* orthorhombic CaInSnBi (space group Pmmm): r2SCAN+rVV10 centre of gravity of the occupied Sn 5p states with respect to the Fermi energy -2.70 eV, 6s orbital population per Bi atom (occupied states) 1.8, centre of gravity of the occupied Bi 6s states with respect to the Fermi energy -10.98 eV, 6p orbital population per Bi atom (occupied states) 3.5, centre of gravity of the occupied Bi 6p states with respect to the Fermi energy -2.76 eV
* tetragonal La₄PS₃ (space group I4/mmm): r2SCAN+rVV10 centre of gravity of the occupied S 3p states with respect to the Fermi energy -4.55 eV
* monoclinic La₄Bi₂AsSe (space group P2/m): r2SCAN+rVV10 centre of gravity of the occupied Se 4p states with respect to the Fermi energy -4.22 eV
* tetragonal La₅BiS₄ (space group I4/mmm): r2SCAN+rVV10 centre of gravity of the occupied Bi 6p states with respect to the Fermi energy -2.50 eV, 3p orbital population per S atom (occupied states) 4.5, centre of gravity of the occupied S 3p states with respect to the Fermi energy -4.55 eV